Computed values

Task: estimate the DFT (r2SCAN) result for Ni2Al in Pnma, orthorhombic.
Answer: interband contribution to ε2 at 0.5 eV 64, interband contribution to ε2 at 0.75 eV 32, interband contribution to ε2 at 1 eV 24, interband contribution to ε2 at 1.25 eV 20, interband contribution to ε2 at 1.5 eV 17 and interband contribution to ε2 at 2 eV 13

Q: What does DFT (r2SCAN) give for Rh4Cu15Au in P4/mmm?
A: The interband contribution to ε2 at 0.5 eV is 88, the interband contribution to ε2 at 0.75 eV is 46, the interband contribution to ε2 at 1 eV is 36, the interband contribution to ε2 at 1.25 eV is 27, the interband contribution to ε2 at 1.5 eV is 24 and the interband contribution to ε2 at 2 eV is 19.

Task: estimate the DFT (r2SCAN) result for Ni2BiS in I-42d, tetragonal.
Answer: interband contribution to ε2 at 3 eV 12 and interband contribution to ε2 at 5 eV 5.9

Task: estimate the DFT (r2SCAN) result for Nb6Zn7 in R-3m, rhombohedral.
Answer: interband contribution to ε2 at 0.5 eV 79, interband contribution to ε2 at 0.75 eV 53, interband contribution to ε2 at 1 eV 49, interband contribution to ε2 at 1.25 eV 38, interband contribution to ε2 at 1.5 eV 32 and interband contribution to ε2 at 2 eV 26

Q: What does r²SCAN+rVV10 give for Ti2NbS6 in C2/m?
A: The interband contribution to ε2 at 0.5 eV is 3.2, the interband contribution to ε2 at 0.75 eV is 6.5, the interband contribution to ε2 at 1 eV is 7.5, the interband contribution to ε2 at 1.25 eV is 7.6, the interband contribution to ε2 at 1.5 eV is 9.7 and the interband contribution to ε2 at 2 eV is 13.

Q: What does DFT (r2SCAN) give for MgIrIn4 in I4/mcm, tetragonal?
A: The interband contribution to ε2 at 3 eV is 19 and the interband contribution to ε2 at 5 eV is 6.6.

Task: estimate the DFT (r2SCAN) result for ScHf2Zr3 in P-62m, hexagonal.
Answer: interband contribution to ε2 at 0.5 eV 45, interband contribution to ε2 at 0.75 eV 57, interband contribution to ε2 at 1 eV 44, interband contribution to ε2 at 1.25 eV 32, interband contribution to ε2 at 1.5 eV 26 and interband contribution to ε2 at 2 eV 32

Q: What does DFT (r2SCAN) give for CuGa2 in Fm-3m, cubic?
A: The interband contribution to ε2 at 3 eV is 10 and the interband contribution to ε2 at 5 eV is 4.3.

Task: estimate the DFT (r2SCAN) result for Cu2ZnAlSe4 in I-42m, tetragonal.
Answer: interband contribution to ε2 at 0.5 eV 13, interband contribution to ε2 at 0.75 eV 5.9, interband contribution to ε2 at 1 eV 3.1, interband contribution to ε2 at 1.25 eV 0.95, interband contribution to ε2 at 1.5 eV 0.32 and interband contribution to ε2 at 2 eV 1.1

Q: What does DFT (r2SCAN) give for ScIrGe in P-62m, hexagonal?
A: The interband contribution to ε2 at 0.5 eV is 20, the interband contribution to ε2 at 0.75 eV is 24, the interband contribution to ε2 at 1 eV is 16, the interband contribution to ε2 at 1.25 eV is 18, the interband contribution to ε2 at 1.5 eV is 17 and the interband contribution to ε2 at 2 eV is 15.

Q: What does DFT (r2SCAN) give for La2NiGa8 in P4/mmm, tetragonal?
A: The interband contribution to ε2 at 3 eV is 12 and the interband contribution to ε2 at 5 eV is 7.2.

Task: estimate the DFT (r2SCAN) result for LaRhSe in P3m1, trigonal.
Answer: interband contribution to ε2 at 3 eV 11 and interband contribution to ε2 at 5 eV 7.8

Q: What does DFT (r2SCAN) give for Mg6InGa2 in Immm, orthorhombic?
A: The interband contribution to ε2 at 3 eV is 8.6 and the interband contribution to ε2 at 5 eV is 1.8.

Task: estimate the DFT (r2SCAN) result for Fe2NiCu in Pmmm, orthorhombic.
Answer: interband contribution to ε2 at 3 eV 14 and interband contribution to ε2 at 5 eV 6.2

Task: estimate the DFT (r2SCAN) result for Ru2AlSn in P4/mmm, tetragonal.
Answer: interband contribution to ε2 at 0.5 eV 12, interband contribution to ε2 at 0.75 eV 4.1, interband contribution to ε2 at 1 eV 2.3, interband contribution to ε2 at 1.25 eV 2.1, interband contribution to ε2 at 1.5 eV 3.6 and interband contribution to ε2 at 2 eV 11

Q: What does DFT (r2SCAN) give for Y3Zn7Ga4 in C2/m, monoclinic?
A: The interband contribution to ε2 at 0.5 eV is 51, the interband contribution to ε2 at 0.75 eV is 42, the interband contribution to ε2 at 1 eV is 40, the interband contribution to ε2 at 1.25 eV is 46, the interband contribution to ε2 at 1.5 eV is 36 and the interband contribution to ε2 at 2 eV is 25.